Calculated properties

crystal & symmetry & case & observed & functional & remark & result \\
\hline
wurtzite-derived Mg2SbN3 & - & - & - & r²SCAN & - & volume 13.5 Å³ per atom \\
rhombohedral Ca2NbBiO6 & R3, #146 & - & - & DFT-LDA & doubtful: it includes the strain energy of another functional's geometry & formation energy -2.84 eV per atom \\
cubic HfTiRuIr & F-43m, #216 & - & - & r²SCAN & - & states at the Fermi level 0.76 per eV per atom \\
cubic AlLa & Pm-3m, #221 & - & AlLa (Cmcm): density = 5.145 g/cm³ (X-ray density) & GGA-PBEsol & - & density 5.215 g/cm³; mean distance to the nearest neighbour 3.249 Å; lattice constant a 3.752 Å; mean distance from the Al site to its 8 nearest neighbours 3.249 Å \\
monoclinic Pb3TeSe2 & C2/c, #15 & - & - & r²SCAN+rVV10 & - & electrons per atom (filled shells, Pb 6s) 1.9; band centre from the valence band top (filled shells, Pb 6s) -7.60 eV; electrons per atom (filled shells, Pb 6p) 1.7; electrons per atom (filled shells, Te 5s) 1.8; band centre from the valence band top (filled shells, Te 5s) -10.83 eV; electrons per atom (filled shells, Te 5p) 4.4 \\
ZnCoF4 & P21/c & - & - & r²SCAN+U & - & gap slope with pressure 12.7 meV/GPa; calculated gap slope with log volume -1.46 eV; calculated least direct gap slope with log volume -1.46 eV; log moment slope with log volume 0.03; hydrostatic bulk modulus 115 GPa \\
orthorhombic Co6Zn3SnPb2 & Immm, #71 & - & - & vdW-DF & - & net magnetic moment 0.16 μB per atom \\
monoclinic CaMnCl4 & P2/c, #13 & - & - & r²SCAN+U+rVV10 & - & density 2.68 g/cm³; energy above competing phases 15 meV/atom \\
trigonal ordered ZnSe0.125Te0.875 & P3m1, #156 & - & - & r²SCAN0 & - & calculated smallest direct gap 2.582 eV \\
amorphous (Al0.51La0.49)2O3 & - & - & - & r²SCAN+rVV10 & a learned potential made the glass & density 4.976 g/cm³; Young's modulus 99.898 GPa; mean coordination of the cations 5.579; mean bond length 2.218 Å; formation energy -3.496 eV/atom \\
monoclinic ZrPtSi3 & P2/m, #10 & - & - & r²SCAN & - & states at Fermi level with spin-orbit coupling 0.24 per eV per atom; cohesive energy with spin-orbit coupling 5.60 eV/atom \\
tetragonal ordered SrPd2Ga1.5Al0.5 & P-4m2, #115 & - & - & r²SCAN & - & interband ε2 (0.5 eV) 102; interband ε2 (0.75 eV) 63; interband ε2 (1 eV) 33; interband ε2 (1.25 eV) 23; interband ε2 (1.5 eV) 18; interband ε2 (2 eV) 10 \\
orthorhombic Ir5Pt & Cmmm, #65 & (001) biaxial strain, ε_∥ = +2%, ε_⊥ = 0 & - & HSE & - & calculated band gap 0.00 eV \\
SrZnSi & P63/mmc & - & - & HSE06 + spin-orbit coupling & - & undoped Seebeck coefficient with scattering by density of states (300 K) 72 μV/K; undoped Seebeck coefficient with scattering by density of states (600 K) 82 μV/K; undoped Seebeck coefficient with scattering by density of states (900 K) 73 μV/K \\
monoclinic ZnAuF6 & P21/c, #14 & - & - & r²SCAN & - & formation energy -1.60 eV per atom \\
rhombohedral PrCd3O5 & R-3m, #166 & - & - & r²SCAN & 4f levels left out & calculated band gap 0.00 eV \\